DFT results

Within HSE06, a Pt substitutional on Si in glassy Hf18.18N18.18O45.45Si18.18 (site average) (remark: this method failed its lab check in oxides; a learned potential made the glass) is found to have a transition level above valence band (+1/0) of 1.28 eV, a transition level below conduction band (+1/0) of 3.11 eV, a transition level above valence band (0/-1) of 1.81 eV, a transition level below conduction band (0/-1) of 2.57 eV, a transition level above valence band (-1/-2) of 2.13 eV and a transition level below conduction band (-1/-2) of 2.25 eV. Within DD-RSH-CAM, a Si substitutional on N in rock-salt yttrium mononitride (space group Fm-3m) is found to have a transition level above valence band (+2/+1) of 0.37 eV, a transition level below conduction band (+2/+1) of 0.72 eV, a transition level above valence band (+1/0) of 0.70 eV, a transition level below conduction band (+1/0) of 0.39 eV, a transition level above valence band (0/-1) of 1.01 eV and a transition level below conduction band (0/-1) of 0.08 eV. N on O's site in SrAl2Sb2O7 (space group R32) (site 18f at -0.0 0.61 0.07) was studied in r²SCAN with HSE06 band edges, where its transition level above valence band (+1/0) equals 0.12 eV, its transition level below conduction band (+1/0) equals 4.26 eV, its transition level above valence band (0/-1) equals 2.04 eV and its transition level below conduction band (0/-1) equals 2.33 eV. Within DD-RSH-CAM, Li on Cd's site in Cd2TeSe (space group P-4m2) is found to have a transition level above valence band (+1/0) of 0.04 eV, a transition level below conduction band (+1/0) of 1.73 eV, a transition level above valence band (0/-1) of 0.06 eV and a transition level below conduction band (0/-1) of 1.70 eV. A Ni substitutional on Mo in trigonal molybdenum sulfide selenide (space group P-3m1) was studied in r²SCAN+rVV10 with HSE06 band edges (remark: further charges may be stable), where its transition level above valence band (+1/0) equals 0.06 eV, its transition level below conduction band (+1/0) equals 1.21 eV, its transition level above valence band (0/-1) equals 0.55 eV, its transition level below conduction band (0/-1) equals 0.72 eV, its transition level above valence band (-1/-2) equals 1.04 eV and its transition level below conduction band (-1/-2) equals 0.23 eV. Within r²SCAN with HSE06 band edges, a C substitutional on O in α-neodymium metaborate (Wyckoff position 8f (0.1, 0.31, 0.99)) (remark: further charges may be stable; 4f levels left out) is found to have a transition level above valence band (+4/+2) of 1.43 eV, a transition level below conduction band (+4/+2) of 5.96 eV, a transition level above valence band (+2/+1) of 2.81 eV, a transition level below conduction band (+2/+1) of 4.57 eV, a transition level above valence band (+1/0) of 3.07 eV and a transition level below conduction band (+1/0) of 4.31 eV. An O substitutional on F in orthorhombic Ba3Al2F12 (space group Pnnm) (Wyckoff position 4f (0, 0.5, 0.37)) was studied in HSE06, where its transition level above valence band (+1/0) equals 0.59 eV, its transition level below conduction band (+1/0) equals 8.62 eV, its transition level above valence band (0/-1) equals 3.16 eV and its transition level below conduction band (0/-1) equals 6.06 eV. A vacant O site in cubic In7GeIrO8 (space group F-43m) (Wyckoff 16e, x = 0.6, y = 0.6, z = 0.6) was studied in r²SCAN with HSE06 band edges, where its transition level above valence band (+2/0) equals 1.20 eV and its transition level below conduction band (+2/0) equals 0.19 eV. Within DD-RSH-CAM, Mg on La's site in LaSiBO5 (space group P31) (remark: further charges may be stable) is found to have a transition level above valence band (0/-1) of 2.13 eV and a transition level below conduction band (0/-1) of 7.04 eV. In experiments on InSb (F-43m), the defect level above the valence band is 0.0099 eV (for Zn, acceptor). In experiments on InSb (phase not stated), the defect level above the valence band is 9.1 meV, or 0.0091 eV (for Zn, 1.5 K, acceptor, infrared absorption). Within r²SCAN+rVV10 with HSE06 band edges, a Zn substitutional on In in wurtzite indium(III) antimonide is found to have a transition level above valence band (0/-1) of 0.03 eV and a transition level below conduction band (0/-1) of 0.34 eV. A C substitutional on N adjacent to a Cd substitutional on Ga in wurtzite gallium(III) nitride (space group P63mc) was studied in HSE06, where its transition level above valence band (+2/-1) equals 1.02 eV, its transition level below conduction band (+2/-1) equals 2.17 eV, its transition level above valence band (-1/-2) equals 2.24 eV and its transition level below conduction band (-1/-2) equals 0.96 eV. Within DD-RSH-CAM, a Nb substitutional on Hf in tetragonal Y2Hf2O5Se2 (space group I4/mmm) is found to have a transition level above valence band (+1/0) of 1.50 eV, a transition level below conduction band (+1/0) of 2.11 eV, a transition level above valence band (0/-1) of 2.71 eV and a transition level below conduction band (0/-1) of 0.90 eV.